DFT results

1. Zr₆ReBi₂ (P6̄2m): PBEsol cell volume V (Z = 1) 198.7 Å³
2. LiMgCuGe (F-43m): PBE cell volume V (Z = 4) 237.4 Å³, volume per atom 14.84 Å³
3. NaTlO (R3m): r2SCAN cell volume V (hexagonal axes) 180.5 Å³, number of atoms in the cell 9
4. tin monosulfide (Pca2₁): r2SCAN+rVV10 cell volume V 216.2 Å³, number of formula units Z 4
5. Ti₄VC₂N₃ (R3m): LDA cell volume V (hexagonal axes, 30 atoms) 275.4 Å³
6. Heusler NbCo₂Al: MACE-MPA-0 (machine-learned potential) cell volume V 207.5 Å³, number of atoms in the cell 16
7. MnCrSeO₆ (P2₁2₁2): r2SCAN+U+rVV10 cell volume V (Z = 2) 220.7 Å³, volume per atom 12.26 Å³
8. NaBrF₆ (R3̄m): PET-MAD-S 1.6 (machine-learned potential) cell volume V (hexagonal axes, Z = 3) 320.5 Å³